According to r2SCAN+rVV10 with HSE06 band edges, Te vacancy in MgHg2Te3 [Cc] (site 4a at 0.37 0.08 0.13, in the growth that favours it most) (remark: further charges may be stable) has a formation energy ΔE_f with the Fermi level at the center of the bandgap of 1.38 eV. According to r2SCAN with HSE06 band edges, a fluorine substitutional on sulfur (F_S) in K3VO3S [P21/m] (Δμ at the growth limit of lowest defect ΔH_f) has a formation energy ΔE_f with the Fermi level at the center of the bandgap of 0.58 eV. According to r2SCAN with HSE06 band edges, a silicon substitutional on titanium (SiTi) in rutile (titania) (Δμ at the growth limit of lowest defect ΔH_f) has a formation energy ΔE_f with the Fermi level at the center of the bandgap of 0.96 eV. At the r2SCAN with HSE06 band edges level, a gallium substitutional on silicon (GaSi) in zincblende Ge0.5Si0.5 (Δμ at the growth limit of lowest defect ΔH_f) shows a formation energy ΔE_f with the Fermi level at the center of the bandgap of 0.00 eV. According to r2SCAN+rVV10 with HSE06 band edges, a lithium substitutional on calcium (LiCa) in BaCaMgAsP [Cmc21] (Δμ at the growth limit of lowest defect ΔH_f) has a formation energy ΔE_f with the Fermi level at the center of the bandgap of 0.67 eV. At the r2SCAN with HSE06 band edges level, copper at an interstitial site (Cu_i) in LiH (lithium hydride) [Fm-3m] (Δμ at the growth limit of lowest defect ΔH_f) shows a formation energy ΔE_f with the Fermi level at the center of the bandgap of 1.18 eV. According to r2SCAN with HSE06 band edges, Ge on P's site in B6P [R-3m] (in the growth that favours it most) has a formation energy ΔE_f with the Fermi level at the center of the bandgap of 0.25 eV. According to r2SCAN with HSE06 band edges, a vacancy on the oxygen sublattice (VO) in BaSr3Ti4O12 [P4/mmm] (2h position, fractional coordinates 0.5, 0.5, 0.25, optimal growth conditions for forming this defect) (remark: further charges may be stable; By its imaginary polar vibration the perfect crystal would distort at 0 K, and these numbers are for the undistorted form) has a formation energy ΔE_f with the Fermi level at the center of the bandgap of -3.30 eV. According to r2SCAN with HSE06 band edges, a calcium substitutional on potassium (CaK) in scheelite-type potassium metaperiodate (μ_i fixed by the host's decomposition phases) (remark: further charges may be stable) has a formation energy ΔE_f with the Fermi level at the center of the bandgap of 0.00 eV. According to r2SCAN+rVV10 with HSE06 band edges, N on S's site in Zn5Te4S [Imm2] (in the growth that favours it most) has a formation energy ΔE_f with the Fermi level at the center of the bandgap of 1.09 eV. At the r2SCAN+rVV10 with HSE06 band edges level, an arsenic-on-selenium antisite defect (AsSe) in CdAlAsSe [R3m] (Δμ at the growth limit of lowest defect ΔH_f) (remark: further charges may be stable) shows a formation energy ΔE_f with the Fermi level at the center of the bandgap of 0.51 eV. According to r2SCAN with HSE06 band edges, a lead substitutional on bismuth (PbBi) in BiCu3S3 [P212121] (Δμ at the growth limit of lowest defect ΔH_f) has a formation energy ΔE_f with the Fermi level at the center of the bandgap of 0.14 eV. At the r2SCAN+rVV10 with HSE06 band edges level, a niobium substitutional on molybdenum (NbMo) in ordered W0.875Mo0.125Se2 [P-6m2] (Δμ at the growth limit of lowest defect ΔH_f) shows a formation energy ΔE_f with the Fermi level at the center of the bandgap of -0.29 eV. According to r2SCAN+rVV10 with HSE06 band edges, Mg on Hg's site in MgHg3S4 [P-43m] (in the growth that favours it most) has a formation energy ΔE_f with the Fermi level at the center of the bandgap of -0.01 eV. According to r2SCAN+rVV10 with HSE06 band edges, Li on Cd's site in AgCd2InS4 [I-42m] (in the growth that favours it most) has a formation energy ΔE_f with the Fermi level at the center of the bandgap of 0.43 eV. According to r2SCAN+rVV10 with HSE06 band edges, a vacancy on the copper sublattice (VCu) in SrCuSb [P63/mmc] (Δμ at the growth limit of lowest defect ΔH_f) (remark: Its formation energy is below zero at every Fermi level, so either the crystal takes up this defect in bulk, or a competing phase that would limit it isn't listed) has a formation energy ΔE_f with the Fermi level at the center of the bandgap of -0.30 eV. According to r2SCAN with HSE06 band edges, an yttrium substitutional on calcium (YCa) in antifluorite dicalcium germanide (Δμ at the growth limit of lowest defect ΔH_f) has a formation energy ΔE_f with the Fermi level at the center of the bandgap of -0.26 eV. According to r2SCAN with HSE06 band edges, N on S's site in LaInS3 [Pnma] (site 4c at 0.48 0.25 0.12, in the growth that favours it most) has a formation energy ΔE_f with the Fermi level at the center of the bandgap of 2.58 eV. At the r2SCAN+rVV10 with HSE06 band edges level, F on Se's site in Ga2TeSe4 [I4/m] (in the growth that favours it most) shows a formation energy ΔE_f with the Fermi level at the center of the bandgap of 1.62 eV. At the r2SCAN with HSE06 band edges level, O on F's site in Ba2WO3F4 [Cc] (site 4a at 0.19 0.08 0.89, in the growth that favours it most) shows a formation energy ΔE_f with the Fermi level at the center of the bandgap of 1.42 eV. According to r2SCAN+rVV10 with HSE06 band edges, an antimony substitutional on selenium (SbSe) in TeSe5 [C2] (2b position, fractional coordinates 0, 0.95, 0.5, optimal growth conditions for forming the defect) has a formation energy ΔE_f with the Fermi level at the center of the bandgap of 0.70 eV. At the r2SCAN with HSE06 band edges level, a magnesium substitutional on copper (MgCu) in Cu2InGaO4 [P-3m1] (Δμ at the growth limit of lowest defect ΔH_f) shows a formation energy ΔE_f with the Fermi level at the center of the bandgap of 2.21 eV. According to r2SCAN with HSE06 band edges, Mg vacancy in AgMg2GaS4 [I-42m] (in the growth that favours it most) has a formation energy ΔE_f with the Fermi level at the center of the bandgap of 1.58 eV. At the r2SCAN with HSE06 band edges level, a carbon substitutional on phosphorus (CP) in NaZnP [P4/nmm] (Δμ at the growth limit of lowest defect ΔH_f) shows a formation energy ΔE_f with the Fermi level at the center of the bandgap of 2.49 eV. According to r2SCAN with HSE06 band edges, a titanium substitutional on tantalum (TiTa) in sulvanite-type copper tantalum sulfide [P-43m] (Δμ at the growth limit of lowest defect ΔH_f) (remark: further charges may be stable) has a formation energy ΔE_f with the Fermi level at the center of the bandgap of -0.32 eV. At the r2SCAN+rVV10 with HSE06 band edges level, a native oxygen interstitial (O_i) in PrOBr (praseodymium oxide bromide) [P4/nmm] (Δμ at the growth limit of lowest defect ΔH_f) (remark: further charges may be stable) shows a formation energy ΔE_f with the Fermi level at the center of the bandgap of 2.21 eV. At the r2SCAN+rVV10 with HSE06 band edges level, a selenium-on-antimony antisite defect (SeSb) in ScSbSe3 [R3m] (Δμ at the growth limit of lowest defect ΔH_f) (remark: further charges may be stable) shows a formation energy ΔE_f with the Fermi level at the center of the bandgap of -0.54 eV. At the r2SCAN with HSE06 band edges level, a magnesium substitutional on lanthanum (MgLa) in La3CuSiS7 [P63] (Δμ at the growth limit of lowest defect ΔH_f) (remark: further charges may be stable) shows a formation energy ΔE_f with the Fermi level at the center of the bandgap of 0.98 eV. At the r2SCAN with HSE06 band edges level, Al on Be's site in Be4Te3Se [P-4m2] (site 2g at 0 0.5 0.61, in the growth that favours it most) (remark: further charges may be stable) shows a formation energy ΔE_f with the Fermi level at the center of the bandgap of 0.54 eV. At the r2SCAN with HSE06 band edges level, a vacancy on the zinc sublattice (VZn) in Sr2ZnMoO6 [I4/m] (Δμ at the growth limit of lowest defect ΔH_f) (remark: further charges may be stable) shows a formation energy ΔE_f with the Fermi level at the center of the bandgap of 2.07 eV. At the r2SCAN+rVV10 with HSE06 band edges level, interstitial H in C3H3InO6 [P63] (in equilibrium with the phases into which the crystal would decompose) shows a formation energy ΔE_f with the Fermi level at the center of the bandgap of 1.25 eV. According to r2SCAN+rVV10 with HSE06 band edges, a nitrogen substitutional on selenium (NSe) in SrCa2Se3 [P-3m1] (Wyckoff position 2d (1/3, 2/3, 0.82), most favorable growth conditions for the defect) has a formation energy ΔE_f with the Fermi level at the center of the bandgap of 1.73 eV.